GGA-PBEsol predicts that InCeLaGe2 [Cmmm, #65] has an average distance between Ce and its 15 nearest neighbours of 3.457 Å.